Crystal  Symmetry  Functional  Remark  Result
Y4Zr3O12  #1  r²SCAN  signs depend on the cell's orientation  electrons' part of the Pockels coefficient (r11) 0.12 pm/V; electrons' part of the Pockels coefficient (r13) -0.07 pm/V; electrons' part of the Pockels coefficient (r53) 0.11 pm/V; electrons' part of the Pockels coefficient (r12) 0.09 pm/V; electrons' part of the Pockels coefficient (r22) 0.10 pm/V; electrons' part of the Pockels coefficient (r23) 0.01 pm/V
AsSe2  C2  r²SCAN and r²SCAN+rVV10  signs depend on the cell's orientation  electrons' part of the Pockels coefficient (r22) 7.91 pm/V; electrons' part of the Pockels coefficient (r12) -1.09 pm/V; electrons' part of the Pockels coefficient (r32) 0.44 pm/V; electrons' part of the Pockels coefficient (r43) 0.28 pm/V; electrons' part of the Pockels coefficient (r52) 0.42 pm/V; electrons' part of the Pockels coefficient (r41) 0.48 pm/V
Sr2ZnGe2O7  P-421m  r²SCAN  signs depend on the cell's orientation  electrons' part of the Pockels coefficient (r41) -0.03 pm/V; electrons' part of the Pockels coefficient (r63) -0.03 pm/V
In3AsP2  #9  r²SCAN and r²SCAN+rVV10  signs depend on the cell's orientation  electrons' part of the Pockels coefficient (r33) 4.40 pm/V; electrons' part of the Pockels coefficient (r21) 3.09 pm/V; electrons' part of the Pockels coefficient (r62) 3.09 pm/V; electrons' part of the Pockels coefficient (r11) -3.09 pm/V; electrons' part of the Pockels coefficient (r42) -2.20 pm/V; electrons' part of the Pockels coefficient (r23) -2.20 pm/V